First-principles data

Formula & Space group & Theory & Remark & Result \\
\hline
BaLaRh2N2 & P-4m2 & r2SCAN & - & unit cell volume 116.0 Å³; number of formula units Z 1; volume per atom 19.33 Å³ \\
AuZn2AlTe4 & I-42m & HSE06 & - & cell volume 472.0 Å³; number of formula units Z 2; volume per atom 29.50 Å³ \\
WMoSe4 & Pmn21 & LDA & - & volume of the conventional unit cell 237.2 Å³; number of formula units Z 2 \\
Hf2Ta & P3m1 & PBEsol & - & volume of the unit cell 241.8 Å³; number of formula units Z 4 \\
Mn2SnO6 & P42/mnm & r2SCAN & - & volume of the unit cell (Z = 2) 182.5 Å³; volume per atom 10.14 Å³ \\
NH4Na2Tl3Be2InAlF14 & P1 & r2SCAN+rVV10 & - & unit-cell volume 359.5 Å³; number of formula units Z 1 \\
zinc-blende GaP & F-43m & GFN1-xTB (tight binding) & - & conventional cell volume 180.3 Å³; number of formula units Z 4 \\
In5Al3N4As4 & R3m & r2SCAN & - & unit cell volume (hexagonal axes) 932.5 Å³; number of formula units Z 3 \\
TiVGe & P4/nmm & r2SCAN+SOC & - & volume of the conventional unit cell (6 atoms) 89.71 Å³ \\
Ag4Zn7In4SnTe16 & I-4 & HSEsol & - & unit cell volume 1998 Å³; number of atoms in the cell 64 \\
MgCuF3 & Pm-3m & PBEsol & - & cell volume (5 atoms) 57.05 Å³ \\
Ag6AlSb & Pmm2 & MACE-MPA-0 (machine-learned potential) & - & unit-cell volume 149.2 Å³; number of formula units Z 1; volume per atom 18.65 Å³ \\
Ba2Ru2RhAuB4 & C222 & vdW-DF3-opt2 & - & unit cell volume (Z = 2) 353.0 Å³; volume per atom 17.65 Å³ \\
Ti2TaCo6Pt3 & Pmm2 & PET-OMat-S (machine-learned potential) & - & unit cell volume (12 atoms) 156.4 Å³; volume per atom 13.03 Å³ \\
FeAlTeO6 & P-31c & r2SCAN+U & - & unit cell volume 184.3 Å³; number of formula units Z 2 \\
Si2GeO6 & C222 & PBE & - & unit cell volume 268.2 Å³; number of formula units Z 2; volume per atom 14.90 Å³ \\
ZrNbCu2Sn4 & P4mm & r2SCAN & - & unit cell volume (8 atoms) 154.9 Å³ \\
cubic KNbO3 & - & optB86b-vdW & - & unit cell volume (Z = 1) 64.20 Å³; volume per atom 12.84 Å³ \\
Pd3Pt5B4 & Cm & MACE-MPA-0 (machine-learned potential) & doubtful: it relaxed to a cell whose proportions differ from the given one's by over 8% & unit cell volume (24 atoms) 319.0 Å³ \\
InAl3N4 & Pmn21 & HSE06 & - & cell volume 183.4 Å³; number of atoms in the cell 16; volume per atom 11.46 Å³ \\
In4P3Bi & P-43m & GFN1-xTB (tight binding) & - & volume of the unit cell (Z = 1) 239.8 Å³ \\
ZnFe2Cl8 & C2/m & r2SCAN+U+rVV10 & - & volume of the conventional unit cell 555.5 Å³; number of atoms in the cell 22; volume per atom 25.25 Å³ \\
SnSi2Ge3 & I-4m2 & GFN1-xTB (tight binding) & - & unit cell volume 294.4 Å³; number of atoms in the cell 12; volume per atom 24.53 Å³ \\
Ga2Al3Sb5 & C2 & LDA & - & unit cell volume 562.9 Å³; number of atoms in the cell 20; volume per atom 28.15 Å³ \\